First-principles data

Ta2Be2C3 (R-3m), compare: mixture by BEEF-vdW against the same mixture -> E(compound) − E(competing-phase mixture) in BEEF-vdW 19 meV per atom
BaSrNH (P3m1), compare: mixture by BEEF-vdW against the same mixture -> E(compound) − E(competing-phase mixture) in BEEF-vdW 34 meV per atom
monoclinic BeB7 (Cm), compare: mixture by BEEF-vdW against the same mixture -> E(compound) − E(competing-phase mixture) in BEEF-vdW -47 meV per atom
rhombohedral Zr2B2C (R-3m), compare: mixture by BEEF-vdW against the same mixture -> E(compound) − E(competing-phase mixture) in BEEF-vdW 32 meV per atom